[DFT (PBE)] C15 PuNi₂: magnetic moment = 1.70 Bohr magnetons per atom
[r2SCAN+U] BeMnSiO₄ (Pc): largest atomic magnetic moment = 4.14 Bohr magnetons, volume magnetization μ0M = 0.00 T, E(lowest non-FM order) − E(FM) = -7 meV per magnetic atom